DFT results

Task: estimate the DFT (PBEsol) result for Al3PAs2 (No. 156) ((10-10)-plane biaxial strain: -1%).
Answer: lowest q = 0 optical phonon frequency ν_opt (minus sign if imaginary) 62.78 1/cm, average lattice thermal conductivity at 300 K 46.13 W/m·K, lattice contribution to the thermal conductivity normal to the c axis at 300 K 50.92 W/m·K, c-axis lattice thermal conductivity at 300 K 36.54 W/m·K and κ_l,avg (300 K, no isotope scattering) 46.13 W/m·K

Q: What does DFT (PBE) give for ReIr3 (No. 221)?
A: The shear modulus is 226 GPa and the elastic modulus is 560 GPa.

Task: estimate the DFT (PBE) result for titanite-type CaSi2O5.
Answer: mass density 3.53 g cm⁻³, energy above the convex hull of competing phases 96 meV atom⁻¹ and atomisation energy per atom 6.16 eV atom⁻¹

Task: estimate the r2SCAN meta-GGA result for Nb2Re (Fmmm).
Answer: formation enthalpy -0.18 eV atom⁻¹

Q: What does r2SCAN meta-GGA give for B2 ZrRu (Pm-3m) (-3% biaxial strain in the (001) plane) (remark: without LO-TO splitting)?
A: The highest Γ-point phonon frequency is 202 1/cm.

Task: estimate the r2SCAN meta-GGA result for CaCd4Mn2O8 (No. 71).
Answer: mass density 6.21 g cm⁻³ and atomisation energy per atom 4.12 eV atom⁻¹

Q: What does DFT (PBEsol) give for CsInSe2 (No. 140)?
A: The directionally averaged hole effective mass (harmonic mean) is 0.547 m₀, the G_H is 11.38 GPa, the modulus of elasticity (Hill average) is 28.89 GPa, the elastic stiffness coefficient c11 is 35.81 GPa and the elastic stiffness coefficient c12 is 9.63 GPa.

Q: What does G0W0 from HSE06 give for cubic BaZrO3 (start: HSE06)?
A: The lowest direct HSE06+G0W0 bandgap is 5.89 eV and the difference between the lowest direct and fundamental band gaps (E_dir − E_g) from G₀W₀ on top of HSE06 is 0.34 eV.
Experiment gives BaZrO3 (Pm-3m) a smallest direct gap of 5.3 eV (cubic perovskite, Γ-Γ).